Simulation summary

We ran optB86b-vdW on cubic strontium (Fm-3m, no. 225) and found that its unit cell volume is 208.6 Å³ and its number of atoms in the cell is 4.
We ran MS-B86bl on tetragonal SrMg6AlIn (P4mm, no. 99) and found that its unit cell volume is 232.4 Å³ and its number of formula units Z is 1.
When CoPO4 (P3121) is calculated with PET-OMat-S (machine-learned potential), the unit cell volume (Z = 3) is 255.3 Å³.
We ran r²SCAN on CdN6 (C2) and found that its unit cell volume (28 atoms) is 400.7 Å³.